Computed values

PBE0 gives a defect pair of a Cl-on-O substitution and a Ta-on-Zr substitution (Cl_{O}–Ta_{Zr}) in monoclinic ZrO₂ in P2₁/c (remark: the host may rearrange around Cl_O(+3)) a binding energy (energy cost of separating the pair) for (Cl_{O}-Ta_{Zr})⁴⁺ formed from Cl_{O}³⁺ + Ta_{Zr}⁺ of -0.55 eV.

PBE0 predicts that a defect pair of a C-on-B substitution and antisite N on the B sublattice (C_{B}–N_{B}) in hexagonal BN (remark: the host may rearrange around N_B(-1)) has a binding energy (energy cost of separating the pair) for (C_{B}-N_{B})⁻ formed from C_{B}⁰ + N_{B}⁻ of 1.32 eV.

r²SCAN gives Ga on Si's site next to interstitial Mn in diamond cubic Si in Fd-3m a binding energy (energy cost of separating the pair) for (Ga_{Si}-Mnᵢ)⁺ formed from Ga_{Si}⁻ + Mnᵢ²⁺ of 1.06 eV and a binding energy (energy cost of separating the pair) for (Ga_{Si}-Mnᵢ)⁰ formed from Ga_{Si}⁻ + Mnᵢ⁺ of 0.62 eV.

PBE0 predicts that La on Hf's site next to Y on Hf's site in HfO2 in Pca21 (remark: the host may rearrange around La_Hf–Y_Hf(+1); the host may rearrange around La_Hf(+1)) has a binding energy (energy cost of separating the pair) for (La_{Hf}-Y_{Hf})⁺ formed from La_{Hf}⁺ + Y_{Hf}⁰ of 0.72 eV.

PBE0 gives a defect pair of a La-on-Zr substitution and a W-on-Hf substitution (La_{Zr}–W_{Hf}) in ordered Hf₀.₅Zr₀.₅O₂ in Pc (ordered mixed crystal) a binding energy (energy cost of separating the pair) for (La_{Zr}-W_{Hf})²⁺ formed from La_{Zr}⁰ + W_{Hf}²⁺ of 0.30 eV, a binding energy (energy cost of separating the pair) for (La_{Zr}-W_{Hf})⁺ formed from La_{Zr}⁻ + W_{Hf}²⁺ of 0.62 eV, a binding energy (energy cost of separating the pair) for (La_{Zr}-W_{Hf})⁰ formed from La_{Zr}⁻ + W_{Hf}⁺ of 0.49 eV, a binding energy (energy cost of separating the pair) for (La_{Zr}-W_{Hf})⁻ formed from La_{Zr}⁻ + W_{Hf}⁰ of 0.18 eV, a binding energy (energy cost of separating the pair) for (La_{Zr}-W_{Hf})²⁻ formed from La_{Zr}⁻ + W_{Hf}⁻ of 0.02 eV and a binding energy (energy cost of separating the pair) for (La_{Zr}-W_{Hf})³⁻ formed from La_{Zr}⁻ + W_{Hf}²⁻ of 0.11 eV.

HSE gives a defect pair of a Mg-on-Al substitution and a Mg-on-Al substitution (Mg_{Al}–Mg_{Al}) in theta-Al₂O₃ in C2/m a binding energy (energy cost of separating the pair) for Fermi energy at the valence band edge of 0.13 eV, a binding energy (energy cost of separating the pair) for Fermi energy at mid-gap of -0.58 eV, a binding energy (energy cost of separating the pair) for Fermi energy at the conduction band edge of -0.58 eV and a binding energy (energy cost of separating the pair) for neutral pair from neutral constituents of -0.01 eV.

PBE0 predicts that a defect pair of a C-on-O substitution and a F interstitial defect (C_{O}–Fᵢ) in quartz (SiO₂) in P3₂21 (remark: C_O–F_i(-3) can rearrange into a lower defect; C_O–F_i(-3) may not be converged; C_O–F_i can rearrange into a lower defect; F_i can rearrange into a lower defect) has a binding energy (energy cost of separating the pair) for (C_{O}-Fᵢ)³⁻ formed from C_{O}²⁻ + Fᵢ⁻ of -0.84 eV.

r²SCAN gives Ti on Ga's site next to Zn on Ga's site in β-Ga2O3 in C2/m a binding energy (energy cost of separating the pair) for (Ti_{Ga}-Zn_{Ga})²⁺ formed from Ti_{Ga}⁺ + Zn_{Ga}⁺ of -0.12 eV, a binding energy (energy cost of separating the pair) for (Ti_{Ga}-Zn_{Ga})⁺ formed from Ti_{Ga}⁺ + Zn_{Ga}⁰ of 0.21 eV, a binding energy (energy cost of separating the pair) for (Ti_{Ga}-Zn_{Ga})⁰ formed from Ti_{Ga}⁺ + Zn_{Ga}⁻ of 0.61 eV and a binding energy (energy cost of separating the pair) for (Ti_{Ga}-Zn_{Ga})⁻ formed from Ti_{Ga}⁰ + Zn_{Ga}⁻ of 0.10 eV.